DFT results

According to HSE06, the Cd 3d5/2 core level of Ag2CdGeS4 in Pmn21 has a core-electron binding energy (CEBE) measured from the VB top of 402.10 eV. According to r2SCAN, orthorhombic MnCoP in #62 has a single-crystal elastic constant C44 of 131 GPa, a single-crystal elastic constant C55 of 121 GPa and a single-crystal elastic constant C66 of 116 GPa. At the r²SCAN+rVV10 level, glassy Si0.58B0.23P0.19O1.98 (remark: a learned potential made the glass) shows a harmonic lattice specific heat CV at 500 K of 1.00 kJ/(kg K) and a harmonic lattice specific heat CV at 600 K of 1.08 kJ/(kg K). According to AM05, monoclinic AgAl3 in #15 has a near-Fermi-level density of states (DOS, window half-width ≈ 0.2 eV) of 0.355 states/eV per atom.